Calculated properties

Calculations on V$_3$Nb$_3$C$_5$N in P4/mmm with MACE-MPA-0 (machine-learned potential) yield an E$_f$ of -0.53 eV per atom. Calculations on GaIr$_3$V$_2$ in P4/mmm with DFT (r2SCAN) yield a d ln M/d ln V of 5.90 and an inverse volume compressibility of 256 GPa. With DFT (r2SCAN), we obtain for MgAg$_6$S$_4$ in P4$_2$/nmc a magnitude of the S quadrupole coupling constant of 5.52 MHz and a maximum sulfur nuclear quadrupole resonance (NQR) frequency of 2.85 MHz. With DFT (r2SCAN), we obtain for Al$_6$AgCa$_2$ in C2/m a mean Bader charge on calcium atoms of 1.31 e, a mean Bader charge on silver atoms of -1.78 e and a mean Bader charge on aluminum atoms of -0.14 e. Calculations on the (10-11) surface of EuIn2P2 in P63/mmc (ending in half a plane of EuIn2 over In) with r²SCAN+rVV10 yield a surface energy γ of 0.90 J m-2. Calculations on ordered Ag$_4$Al$_{1.5}$Ga$_{1.5}$ in Pm (Pm order with 42% unlike pairs) with DFT (r2SCAN) yield a D(E) averaged from about 0.4 eV below to about 0.4 eV above E$_F$ of 0.270 states/eV per atom and an E − E(Pm order, 67% unlike pairs) of -2.490 meV atom⁻¹. Calculations on Al$_8$Co$_4$Mg in I4/mmm with DFT (r2SCAN) yield a distance between the nearest cobalt and aluminum atoms of 2.46 Å and a distance between the nearest magnesium and aluminum atoms of 2.81 Å. With DFT (r2SCAN), we obtain for Zn$_4$Ni$_2$Ti$_5$ in Pbam a magnetic moment per atom of 0.16 Bohr magnetons per atom. With r²SCAN+U+rVV10 shifted to the HSE06 gap, we obtain for ScFe$_2$Cl$_8$ in Cm a long-wavelength refractive index of 1.91, an ε$_∞$ of 3.64, a RI at 589 nm of 1.89, an optical anisotropy Δn in the long-wavelength limit of 0.181, a Δn at 589 nm of 0.135 and an energy at which direct absorption first reaches 1 per micrometre of 1.64 eV. With TM, we obtain for the (001) surface of FePSe in P2$_1$/c (10.6 Å film) a VBM depth below vacuum of 5.15 eV. Calculations on GaGd$_3$S$_6$ in Cmc2$_1$ with DFT (r2SCAN) yield a density of states effective mass for electrons of 4.1 m_0, a CB effective density of states at 300 K of 2e+20 cm^-3, an energy difference from the first conduction band to the next with the same spin of 0.09 eV, a valence-band hole effective mass of 1.2 m_0, a valence band DOS mass of 2.3 m_0 and an effective density of states for holes at T = 300 K of 8.6e+19 cm^-3. With r²SCAN on a learned potential's paths, we obtain for arsenic vacancy diffusion in Si$_2$BAs in I$\bar{4}$2d (path: the easiest) a migration energy barrier of 2.87 eV.